DFT results

r2SCAN predicts that Cu<sub>2</sub>IrSr (R3m) has a cell volume per atom of 20.5 Å3/atom.
r2SCAN predicts that crystalline Hf in contact with amorphous HfO<sub>2</sub>, with 2 O/nm² at the interface (remark: a learned potential made the glass; this method failed its lab check) has an effective gate work function φ<sub>m</sub>,eff of 3.453 eV.